{"compound": "U₂Co₂Sn", "space_group": "P4/mbm", "method": "optPBE-vdW", "remark": "doubtful", "unit cell volume (Z = 2) [Å³]": 184.9}